## VRhGa [P6_3/mmc]
DFT-r2SCAN results
wavelength (dip in reflectance): 740 nm
reflectance (dip in reflectance): 59 %

## Y3VO6 [R-3]
r2SCAN+U and HSE06 results
highest polar longitudinal frequency: 665 cm-1

## Pn-3m Cu2O(111) on P-3m1 MgAl2C2(0001)
r2SCAN+rVV10 with HSE06 band edges results
valence offset (film less substrate): -0.789 eV
conduction offset (film less substrate): -1.36 eV

## Na3LiMn2O6 [C2/m]
r2SCAN+U results
electron mass (along b): 1.6 m_e
electron mass (at 10° from [101]): 2.0 m_e
electron mass (at 16° from [10−1]): 3.9 m_e

## Ca3Pd8Sb [R3m]
DFT-r2SCAN results
states at Fermi level with spin-orbit coupling: 0.61 per eV per atom

## SrLa5Bi6 [C2/m]
r2SCAN+rVV10 results
remark: metallic, and in good metals electrons carry most of the heat
bulk over shear modulus: 2.11
longitudinal sound speed: 3.22 km/s
transverse sound speed: 1.73 km/s
mean sound speed: 1.94 km/s
Debye temperature: 173 K
minimum lattice thermal conductivity: 0.34 W/(m K)

## Sr2CaGa2Ge2 [Immm]
DFT-r2SCAN results
permittivity at 633 nm (ε1): 12
permittivity at 633 nm (ε2): 13

## Y2MgPt4Ga3 [P-4m2]
DFT-r2SCAN results
wavelength (dip in reflectance): 410 nm
reflectance (dip in reflectance): 34 %